First-principles data

| Formula | Method | Work of separation [J/m²] | Shortest distance across [Å] | Interface dipole [eV] |
|---|---|---|---|---|
| film of SiGe (110) on WS₂ (0001) | r2SCAN+rVV10 | 0.270 | 3.27 | -0.00545 |